Simulation summary

We ran PBE on Cd6S2Se3Te (P3m1) and found that its unit-cell volume is 359.9 Å³ and its number of atoms in the cell is 12.